Computed values

With r2SCAN+rVV10, we obtain for P42/mnm IrO2(100) on F-43m BeTe(110) a shortest interfacial contact distance of 1.47 angstrom and a potential step due to the interface dipole of 1.71 eV.

With r2SCAN+rVV10, we obtain for P41212 SiO2(100) on F-43m InAs(110) a shortest interfacial contact distance of 1.83 angstrom.

Calculations on a Ru (10-11)/MgO (100) junction, fit 2 with r2SCAN+rVV10 yield a shortest interfacial contact distance of 2.39 angstrom and a potential step due to the interface dipole of 1.96 eV.

With r2SCAN+rVV10, we obtain for an YP (100)/Ba2PbO4 (001) junction a shortest interfacial contact distance of 2.09 angstrom and a potential step due to the interface dipole of 1.17 eV.

Calculations on a TaIr3 (100)/BaTe (100) junction with r2SCAN+rVV10 yield a shortest interfacial contact distance of 2.71 angstrom and a potential step due to the interface dipole of 2.03 eV.

With r2SCAN+rVV10, we obtain for a CuSe2 (101)/MgGeAs2 (001) junction a shortest interfacial contact distance of 2.38 angstrom and a potential step due to the interface dipole of 0.00 eV.

With r2SCAN+rVV10, we obtain for an YPd3 (111)/Ta2O5 (100) junction a shortest interfacial contact distance of 2.32 angstrom and a potential step due to the interface dipole of -0.49 eV.

Calculations on a Hf5Al3N (10-10)/Cu2SnS3 (010) junction with r2SCAN+rVV10 yield a shortest interfacial contact distance of 2.25 angstrom and a potential step due to the interface dipole of -0.19 eV.

With r2SCAN+rVV10, we obtain for a TbMg (100)/AgAlS2 (101) junction a shortest interfacial contact distance of 2.53 angstrom and a potential step due to the interface dipole of -1.27 eV.

Calculations on a MgGeAs2 (001)/InP (100) junction with r2SCAN+rVV10 yield a shortest interfacial contact distance of 2.35 angstrom.

Calculations on P6/mmm ZrB2(10-11) on Fm-3m Li3Sb(111) with r2SCAN+rVV10 yield a shortest interfacial contact distance of 2.14 angstrom and a potential step due to the interface dipole of 1.25 eV.

Calculations on a PbCl2 (001)/SiO2 (110) [I-42d] junction with r2SCAN+rVV10 yield a shortest interfacial contact distance of 2.05 angstrom.

Calculations on I41md NbP(001) on P42/mnm MgH2(100) with r2SCAN+rVV10 yield a shortest interfacial contact distance of 1.93 angstrom.

With r2SCAN+rVV10, we obtain for an Ag (100)/BeO2H2 (001) junction a shortest interfacial contact distance of 2.56 angstrom and a potential step due to the interface dipole of 0.783 eV.

Calculations on Fm-3m Ag(110) on Fm-3m SrF2(110), fit 4 with r2SCAN+rVV10 yield a shortest interfacial contact distance of 2.56 angstrom and a potential step due to the interface dipole of 1.25 eV.

With r2SCAN+rVV10, we obtain for a TiSi2 (010) [Cmcm]/MgTi2O5 (110) junction a shortest interfacial contact distance of 1.92 angstrom and a potential step due to the interface dipole of -0.20 eV.